DFT results

1. BaGeV2O8 (space group P-3), at 300 K: DFT (r2SCAN) cutoff frequency for 50% of the phonon heat transport in 100 nm grains 97 cm^-1, cutoff frequency for 90% of the phonon heat transport in 100 nm grains 368 cm^-1
2. RbNa₂AlF₆ (space group P2₁/c): DFT (r2SCAN) distance to the convex hull 70 meV/atom, atomisation energy per atom 4.54 eV atom⁻¹, theoretical density 3.26 g cm⁻³
3. Ga₂TiO₅ (space group P2₁): DFT (r2SCAN) maximum longitudinal piezoelectric stress coefficient 0.26 C/m2, largest longitudinal piezoelectric modulus d 2.0 pC/N, maximum shear piezoelectric charge constant 10.2 pC/N, absolute hydrostatic piezoelectric constant d_h 1.2 pC/N, maximum longitudinal piezoelectric voltage coefficient 11.8 mV m/N, largest squared thickness coupling factor 0.2 %
4. Ba2HoCu3O6 (space group P4/mmm): DFT (r2SCAN) cell volume per atom 14.6 Å³ per atom
5. MoCoB (space group Pnma): DFT (r2SCAN) theoretical density 9.11 g cm⁻³, signed distance to the hull of all other phases (positive above) 4 meV/atom, atomisation energy per atom 5.87 eV atom⁻¹, density of states at the Fermi level 0.26 per eV per atom
6. ordered Mg₀.₇₅Hg₀.₂₅S (space group Cmmm): DFT (PBEsol) (remark: without LO-TO splitting) highest-frequency Γ mode without LO–TO splitting 318 cm^-1
7. LaAl₂ (space group I4₁/amd): DFT (r2SCAN) formation enthalpy -0.50 eV atom⁻¹; vs experimental value: LaAl2 (Fd-3m): formation enthalpy = -36 kcal/mol (298 K)
8. Ag2GeTeS2 (space group Imm2), electrons: HSE06 + SOC largest ratio of power factor to scattering time at 300 K with a thermopower of at least 100 μV/K in magnitude 9.1 ×10¹⁰ W/(m K² s)
9. CaAg₂Ge (space group P4/nmm): DFT (r2SCAN) imaginary part of the dielectric constant due to interband transitions at 0.5 eV 5.1, imaginary part of the dielectric constant due to interband transitions at 0.75 eV 10, imaginary part of the dielectric constant due to interband transitions at 1 eV 11, imaginary part of the dielectric constant due to interband transitions at 1.25 eV 18, imaginary part of the dielectric constant due to interband transitions at 1.5 eV 31, imaginary part of the dielectric constant due to interband transitions at 2 eV 32
10. LaN(100) on top of YScO₃(100): r2SCAN+rVV10 work of separation W_sep 1.04 J/m^2, shortest nearest-neighbour distance across the interface 2.26 Å, interface dipole barrier -0.699 eV
11. NiCoS₂ (space group P4̄m2), uniaxial strain ε = +1.5% along [100]: hybrid DFT (HSE06) (remark: doubtful: the cells may be in different spin or electronic states, so their differences needn't come from the stated change) largest atomic spin magnetic moment 2.416 μB
12. Cs₂LiLa(BO₃)₂ (space group Pbcm): DFT (r2SCAN) u_rms(Cs) along a at 298 K 0.165 Å, u_rms(Cs) along b at 298 K 0.113 Å, root-mean-square displacement of cesium along the c axis at 298 K 0.140 Å, u_rms(Li) along a at 298 K 0.103 Å, u_rms(Li) along b at 298 K 0.128 Å, root-mean-square displacement of lithium along the c axis at 298 K 0.110 Å
13. YCuSnS3 (space group Ama2): DFT (PBEsol) lowest ω_opt(Γ) (< 0 if imaginary) 46.11 cm^-1, direction-averaged optical dielectric constant 10.26, polarization-averaged long-wavelength refractive index 3.203
14. InAsTe3 (space group P21/m), electrons: HSE06 + SOC (PF/τ)_max (300 K) 6.2 ×10¹⁰ W/(m K² s), (PF/τ)_max (600 K) 24 ×10¹⁰ W/(m K² s), (PF/τ)_max (900 K) 48 ×10¹⁰ W/(m K² s)
15. ZrFe₄Ir (space group F4̄3m): DFT (r2SCAN) unscreened Drude plasma energy 3.28 eV, first (lowest) plasmon energy 10.03 eV, −ε_1/ε_2 at 633 nm 0.15, total solar absorptance of an opaque surface 40 %, visible light transmittance of a 10 nm film 19 %, ⟨ε_2^inter⟩ (800–2500 nm) 45
16. Rb₂CuTaS₄ (space group Fddd): r2SCAN+rVV10 average atomic basin volume of rubidium from Bader analysis 28.4 Å³, average atomic basin volume of copper from Bader analysis 13.9 Å³, average atomic basin volume of tantalum from Bader analysis 14.1 Å³, average atomic basin volume of sulfur from Bader analysis 33.7 Å³
17. ZnAu₂O₄ (space group I4₁/a), free carriers (electrons): HSE06 + SOC S (600 K, doping 1e+18 cm⁻³) -797 uV/K, S (600 K, doping 1e+19 cm⁻³) -599 uV/K, S (600 K, doping 1e+20 cm⁻³) -400 uV/K, S (600 K, doping 1e+21 cm⁻³) -204 uV/K
18. Ga₄SnS₇ (space group Pc): hybrid DFT (HSE06) formation enthalpy -0.75 eV atom⁻¹
19. CsCu₂TcBr₈ (space group C2/m): r2SCAN+U+rVV10 distance to the convex hull 76 meV/atom, theoretical density 4.70 g cm⁻³
20. brannerite-type ZnV₂O₆, fluorine dopant on an oxygen site, 4i site at (0.35, 0, 0.89): hybrid DFT (HSE06) charge-state transition level (0/+) referenced to the VBM 2.02 eV, charge-state transition level (0/+) under the CBM 1.96 eV
21. Ba₂InOsO₆ (space group Fm3̄m): hybrid DFT (HSE06) calculated E_g 2.41 eV
22. Ca₃Pd₄ (space group R3̄): DFT (r2SCAN) elastic tensor component C11 65.2 GPa, elastic tensor component C12 49.8 GPa, elastic tensor component C13 48.7 GPa, elastic tensor component C33 118 GPa, elastic tensor component C44 10.5 GPa, elastic tensor component C14 -2.5 GPa
23. ordered Hg₀.₅Cd₀.₅O (space group C2/m), vanadium dopant on a cadmium site: r2SCAN, against HSE06's band edges ionisation energy of the defect's deepest level with respect to the closer band edge 0.66 eV
24. Sr3Pt2O6 (space group C2/c), at 300 K: DFT (r2SCAN) lattice thermal conductivity κ_L of an individual 100 nm crystallite along the a axis 4.1 W m-1 K-1, κ_L along b in a single 100 nm grain 2.3 W m-1 K-1, κ_L ∥ c (within one 100 nm grain) 4.0 W m-1 K-1
25. Rb₃Cu₃P₂ (space group R3̄m): hybrid DFT (HSE06) calculated E_g 2.12 eV
26. 1L MoSSe (S side down)/Sb(011̄2): r2SCAN+rVV10 unrelaxed work of separation W_sep 0.365 J/m^2, work function Φ of the contact 4.325 eV
27. Tb₃CuSnS₇ (space group P6₃), temp. 600 K: DFT (r2SCAN) Λ_median of heat-carrying phonons 11 nm, median v_g (heat carriers) 1.9 km/s, median heat-carrier lifetime 5.0 ps
28. beta-SeO₂ (space group Pmc2₁), (001) biaxial strain, ε = +0.8%: HSE06+D3(BJ) calculated E_g 5.23 eV
29. FeSb₃O₇ (space group C222₁): DFT (r2SCAN) cell volume per atom 12.7 Å³ per atom
30. TiSn₉O₂₀ (space group C2/m): DFT (r2SCAN) B_0 210 GPa
31. SrAg₂SnF₈ (space group P2/m): DFT (r2SCAN) m_h* along b 4.0 m₀, effective mass of holes in the c direction 14 m₀
32. Ca6Cu2N4SO (space group I4/mmm): DFT (r2SCAN) calculated E_g 0.00 eV